First-principles data

DFT (r2SCAN) run on BaCaPd₄In₂ [P6̄m2] finished: number of electrons in occupied 5p states per Ba atom = 6.0, centre of gravity of the occupied Ba 5p states with respect to the Fermi energy = -13.82 eV, number of electrons in occupied 4d states per Pd atom = 9.5, centre of gravity of the occupied Pd 4d states with respect to the Fermi energy = -2.87 eV, number of electrons in occupied 5s states per In atom = 1.4, centre of gravity of the occupied In 5s states with respect to the Fermi energy = -5.83 eV
DFT (r2SCAN) run on MgRhF₆ [R3̄] finished: G-modulus = 31.7 GPa, modulus of elasticity in tension = 72.6 GPa, Poisson's ratio = 0.14, mass per unit volume = 4.10 g/cm^3, bulk modulus B = 30.2 GPa, universal anisotropy factor AU = 2.8
r2SCAN+rVV10 run on (110)-oriented C₁₆H₁₄N₂O₄Pb surface [C2/c], terminated by half a plane of H over H finished: mean tensile surface stress (τ11 + τ22)/2 = 0.1 N/m
r2SCAN+U run on Cs₂USeBr₅ [I4mm] finished: energy above the ground-state hull = 70 meV atom⁻¹, mass per unit volume = 4.73 g/cm^3
DFT (r2SCAN) run on Ra₃CaAm₂O₉ [P3̄m1] finished: formation energy = -2.92 eV atom⁻¹
r2SCAN+rVV10 run on film of TaO₂(101) on ZnAl₂O₄(111), fit 2 finished: minimum atom–atom distance between film and substrate = 1.83 Å
r2SCAN+U run on natalyite (NaVSi₂O₆) finished: Vzz at the Na nucleus = 1.29 ×10²¹ V/m², EFG asymmetry parameter η at the Na site = 0.11, magnitude of the Na quadrupole coupling constant = 3.24 MHz, highest nuclear quadrupole resonance frequency of sodium = 1.62 MHz, Vzz at the V nucleus = -8.26 ×10²¹ V/m², EFG asymmetry parameter η at the V site = 0.01
DFT-LDA run on In₅Ga₃TeSe₇ [Pm] finished: calculated largest spacing between adjacent energy levels near the Fermi level = 0.294 eV, calculated E_LUMO − E_HOMO = 0.294 eV
r2SCAN+rVV10 run on K₈TiAs₄ [Fd3̄m] finished: formation energy = -0.64 eV atom⁻¹
DFT (r2SCAN) run on BaCa2(CO3)2F2 [Cmcm], (110) surface, ending in O over C, from the bulk band edges finished: valence band maximum below the vacuum level = 6.06 eV
DFT (PBEsol) run on SiO₂ [P6₃22] finished: a-axis lattice constant = 5.077 Å, unit-cell parameter c = 8.602 Å, mass per unit volume = 2.078 g/cm^3, nearest-neighbor distance averaged over all atoms = 1.614 Å [experiment: a = 5.01 Å (β-tridymite (intermediate)); SiO2 (hexagonal quartz-like): density 2.65 g/cm³]
DFT (r2SCAN) run on ordered Hf₀.₅Ti₀.₅Zn [P4/mmm] finished: formation energy = -0.23 eV atom⁻¹
DFT (PBEsol) run on Ba₂YPd₃Sb₄ [C222], Li dopant on a Pd site (4-fold site), 1 in 9 finished: substitution energy = -0.10 eV
r2SCAN+rVV10 run on Cs₃Sm₂AcTe₆ [C2/m] finished: conduction-band effective mass at 5° from the normal to the (001) plane = 0.64 mₑ, effective electron mass m*e (⊥ to that direction) = 0.44 mₑ
DFT (r2SCAN) run on YPt₄In₄ [P6₃/mmc], neutral Pt-site vacancy, site 4f at 1/3 2/3 0.09, Pt-rich finished: formation energy before relaxation = 1.70 eV, Δμ_tot = 0.0 μ_B
MS-PBEl run on AlGa₂N₂P [Imm2] finished: formation energy = -0.44 eV atom⁻¹
DFT (r2SCAN) run on MnNb₃₅N₁₈ [Cm] finished: net magnetic moment μ = 0.00 μ_B/atom
r2SCAN with HSE06 band edges run on tetragonal PbTeO₃, Pb self-interstitial, in the growth that favours it most (remark: further charges may be stable) finished: defect formation energy of the +4 charge state for EF at the valence band edge = -3.85 eV, defect formation energy of the +3 charge state for EF at the valence band edge = -2.51 eV, defect formation energy of the +2 charge state for EF at the valence band edge = -1.69 eV, defect formation energy of the +1 charge state for EF at the valence band edge = 1.23 eV, defect formation energy of the 0 charge state for EF at the valence band edge = 4.01 eV, defect formation energy of the -1 charge state for EF at the valence band edge = 6.92 eV
DFT (r2SCAN) run on Hf2WRu5B2 [P4/mbm] finished: number of electrons in occupied 2p states per B atom = 2.5, centre of gravity of the occupied B 2p states with respect to the Fermi energy = -4.55 eV
r2SCAN+rVV10 with HSE06 band edges run on InF₃(101̄4) with a ZnWO₄(110) overlayer finished: valence-band offset (ZnWO₄ minus InF₃) = 1.58 eV, conduction-band offset (ZnWO₄ minus InF₃) = -0.515 eV
MACE-MPA-0 (machine-learned potential) run on Pb3Sn3SeS5 [Cm] finished: cell volume per atom = 27.9 Å^3/atom
DFT (r2SCAN) run on ordered CaMg₀.₅Zn₄.₅ [R3̄m] finished: color coordinate L* = 89, a* = -2, CIELAB b* = 3, colour coordinate C* (CIELAB) = 3
r2SCAN+D3(BJ)-ATM run on rock-salt ScS [Fm-3m], In substituting for Sc, 1 in 27 finished: substitution energy = 4.06 eV
HSEsol run on (110)-oriented Ru₄FeGa₅ surface [P4/mmm], 8.4 Å film finished: mean density of states in a window of roughly ±0.2 eV centred on EF = 0.387 states/eV per atom, spin polarisation near the Fermi level = -14.87 %, maximum atom-resolved spin moment = 3.054 μ_B
DFT (r2SCAN) run on AgCu₂PS₄ [I4̄2m] finished: energy above the ground-state hull = 0.0 meV atom⁻¹, energy of cohesion = 3.57 eV atom⁻¹, mass per unit volume = 4.44 g/cm^3
OFR2 run on Ga₄AsBi₃ [P4̄3m] finished: formation energy = -0.05 eV atom⁻¹
r2SCAN+SOC run on TaPtAl [F4̄3m] (remark: The undoped crystal's own electrons and holes change the coefficient by 10 μV/K or more up to 10¹⁸ per cm³ at 600 K and up to 10¹⁹ at 900 K, and the second set's often at heavier doping and lower temperature too. Those values hang on the gap, and on giving electrons and holes the same relaxation time. HSE06 gives these bands a gap of 1.12 eV) finished: thermopower S (undoped, T = 600 K) = -124 μV/K, thermopower S (undoped, T = 900 K) = -85 μV/K
DFT (r2SCAN) run on amorphous MoW (atomic ratio Mo:W = 76:24) (remark: a learned potential made the glass) finished: mass density ρm = 11.984 g/cm^3, mean coordination number = 12.94, bond length (mean) = 2.884 Å, per-atom formation energy = 0.365 eV atom⁻¹
DFT (r2SCAN) run on CaFe₂Al₁₀ [Cmcm] finished: magnetization = 0.10 T, Fermi-level spin polarization = -7 %
r2SCAN with HSE06 band edges run on langasite-type La₃Ga₅SnO₁₄, Ga-on-Sn antisite (remark: By its imaginary polar vibration the perfect crystal would distort at 0 K, and these numbers are for the undistorted form) finished: number of unpaired electrons in the +2 charge state = 1, number of unpaired electrons in the +1 charge state = 0.00, number of unpaired electrons in the 0 charge state = 1, number of unpaired electrons in the -1 charge state = 0.00
optB86b-vdW run on MgLa₃N [Pmmm] finished: mean density of states in a window of roughly ±0.2 eV centred on EF = 1.080 states/eV per atom
hybrid DFT (HSE06) run on K2AgAs3Se6 [P21/c], N on Se's site, site 4e at 0.22 0.09 0.92 finished: trap level Et − Ev (−1/0) = 0.55 eV, trap depth Ec − Et (−1/0) = 1.58 eV